Simulation summary

r²SCAN predicts that Sm2Ti2O5S2 in I4/mmm has a G of 65.7 GPa, an E-modulus of 171 GPa, a transverse contraction ratio of 0.30, a ρ of 5.33 g/cm3, a bulk modulus B of 138 GPa and an AU of 0.73.
r²SCAN gives amorphous In14Ge22Se6S58 (remark: a learned potential made the glass) a zero-frequency dielectric constant of 10.379.
r²SCAN gives Ag2Zn5Ga5 in C2/m a plasma frequency ωp of 6.50 eV, a Fermi velocity vF (rms) of 9.52 ×10⁵ m/s, an interconnect figure of merit ρλ of 11.9 ×10⁻¹⁶ Ω m², a plasma frequency along the direction where it is lowest of 5.24 eV, a max. plasma freq. of 7.41 eV and a resistivity–mean free path product along the best axis of 9.63 ×10⁻¹⁶ Ω m².
r²SCAN gives CaNi2Ga in P63/mmc a G of 32.5 GPa, an E-modulus of 85.0 GPa, a transverse contraction ratio of 0.31, a ρ of 5.31 g/cm3, a bulk modulus B of 68.3 GPa and an AU of 2.2.
r²SCAN gives YMg3Pd in P21/m a DOS(EF) of 0.46 per eV per atom.
r²SCAN predicts that La4NiGa in P21/m has a formation energy of -0.31 eV per atom.
r²SCAN gives CaAu4ZnGa2 in R-3m (remark: metallic, and in good metals electrons carry most of the heat) a B/G of 5.36, a speed of longitudinal sound waves of 2.94 km s⁻¹, a transverse acoustic velocity of 1.13 km s⁻¹, a mean sound velocity vm of 1.29 km s⁻¹, a θ_Debye of 144 K and a minimal lattice thermal conductivity (k_min) of 0.41 W/m-K.
r²SCAN predicts that Cs2RbCa2Mo2O8(AsO4) in C2/c has a total magnetic moment per atom of 0.00 μ_B/atom.